DFT results

r²SCAN+rVV10 run on amorphous Ge0.34Te0.11S0.55 (remark: a learned potential made the glass) finished: density = 3.275 g/cm3, elastic modulus = 19.542 GPa, mean number of nearest neighbours = 2.660, average bond distance = 2.301 Å, ΔE_f = -0.226 eV atom⁻¹
QSGW run on monoclinic CsSbS2 [P2_1/c, no. 14], geometry: r2SCAN-rVV10 finished: calculated band-gap energy = 3.6 eV